Computed values

With r2SCAN, we obtain for Ca5CrN5 (C2/m) a modulus of rigidity (G) of 33.6 GPa, an elastic modulus of 84.7 GPa, a Poisson's ratio ν of 0.26, a crystal density of 2.70 g/cm³, an incompressibility K of 58.2 GPa and an elastic anisotropy (universal index) of 0.53.
Calculations on Hf3OsCu2 (No. 164) with PBEsol yield a modulus of rigidity (G) of 62 GPa and an elastic modulus of 166 GPa.
With r2SCAN, we obtain for WMo3 (No. 12) a modulus of rigidity (G) of 136 GPa, an elastic modulus of 351 GPa, a Poisson's ratio ν of 0.29, a crystal density of 12.5 g/cm³, an incompressibility K of 285 GPa and an elastic anisotropy (universal index) of 0.17.
Calculations on ScNiRhSi2 (No. 119) with r2SCAN yield a modulus of rigidity (G) of 76.1 GPa, an elastic modulus of 198 GPa, a Poisson's ratio ν of 0.30, a crystal density of 6.00 g/cm³, an incompressibility K of 163 GPa and an elastic anisotropy (universal index) of 0.11.